Simulation summary

| compound | symmetry | functional | result |
|---|---|---|---|
| BaAl2ZrO6 | R32 | SCAN | unit cell volume (hexagonal axes, 30 atoms) 323.5 Å³; volume per atom 10.78 Å³ |
| BeZn3S4 | P-43m, No. 215 | r2SCAN+D3(BJ)-ATM | unit cell volume 143.9 Å³; number of atoms in the cell 8 |